First-principles data

formula & symmetry & system & method & remark & result \\
\hline
Ba3 Ca1 N2 Sb2 Zn2 & Pm & - & PBEsol & - & computed energy band gap 0.28 eV \\
Ag$_4$InP$_{10}$ (silver indium phosphide) & R3m & (10$\bar{1}$4)-oriented surface, top layer 3 P, then In and, on the other side, top layer 3 P, then Ag & r2SCAN & - & mean specific surface energy 0.58 J m-2; azimuthally averaged mean surface stress (tensile > 0) -0.4 N/m \\
intermetallic VNi$_6$Ir$_2$ & C2/m & - & r²SCAN with spin–orbit coupling & - & magneto-crystalline anisotropy energy density K$_{MCA}$ 6.04 MJ/m³; E$_{MAE}$ 0.57 meV per magnetic atom; anisotropy field 37 T; magnetic hardness parameter κ 6.73; theoretical maximum energy product 33 kJ/m³; magnetic polarization J (spin only) 0.41 T \\
Mn4 N1 O1 & I4$_1$md & - & PBEsol+SOC & not the ground state & net magnetic moment μ 1.38 μB per atom \\
At4 Na1 Y1 & P2/m & - & r²SCAN shifted to the HSE06 gap with spin–orbit coupling & - & static refractive index n(0) 2.23; high-frequency relative permittivity 4.96; refractive index at a wavelength of 589 nm 2.43; static electronic birefringence 0.068; refractive-index anisotropy at 589 nm 0.162; lowest photon energy with direct absorption coefficient α$_{dir}$ ≥ 1 μm⁻¹ 2.07 eV \\
Na$_4$AgF$_5$ (sodium silver fluoride) & Immm & native Na interstitial & HSE06 & further charges may be stable & trap level E$_t$ − E$_v$ (0/+) 2.97 eV; trap depth E$_c$ − E$_t$ (0/+) 0.71 eV \\
Ti$_4$PtC$_2$ (titanium platinum carbide) & Cmcm & - & r2SCAN & - & total DOS at the Fermi energy calculated with SOC 0.45 per eV per atom; E$_{coh}$ with spin-orbit coupling 6.47 eV atom⁻¹ \\
Na5SbS4Cl2 & Amm2 & - & HSE06 & - & computed minimum vertical gap between the valence and conduction bands 3.49 eV; bandgap calculated with spin–orbit coupling (SOC) 3.36 eV; computed min. direct gap (incl. SOC) 3.50 eV \\